Simulation summary

| Crystal | Symmetry | Method | Result |
|---|---|---|---|
| orthorhombic SrRhO$_3$ | #74 | r²SCAN+D3(BJ)-ATM | cell volume (20 atoms) 241.1 Å³ |
| trigonal Rh$_2$Ga$_2$Ge | #164 | LDA | unit-cell volume 75.56 Å³; number of formula units Z 1 |
| tetragonal RuNi$_2$AlC | #123 | PBEsol | unit-cell volume (5 atoms) 55.55 Å³; volume per atom 11.11 Å³ |
| InAl3Sb4 | P-43m | r2SCAN | cell volume V 246.2 Å³; number of atoms in the cell 8 |
| Nb3Mo3Tc | Pnma | r2SCAN | cell volume 457.8 Å³; number of atoms in the cell 28 |
| hexagonal CeNi$_2$Al$_3$ | #191 | BLYP | cell volume V (Z = 1) 102.1 Å³ |
| LaScPd2Ga2 | P-3m1 | PET-MAD-S 1.6 (machine-learned potential) | conventional cell volume (6 atoms) 120.9 Å³ |
| orthorhombic Sc$_2$YN$_3$ | #71 | LDA | unit cell volume 143.2 Å³; number of atoms in the cell 12 |